Computed values

Zn2CrN3 (Cmc21) | r2SCAN | vibrational entropy (50 K): 6.6 J/(mol K) | vibrational entropy (100 K): 28.2 J/(mol K) | vibrational entropy (200 K): 75.0 J/(mol K) | vibrational entropy (298 K): 115.2 J/(mol K) | vibrational entropy (600 K): 204.0 J/(mol K) | vibrational entropy (1000 K): 276.6 J/(mol K)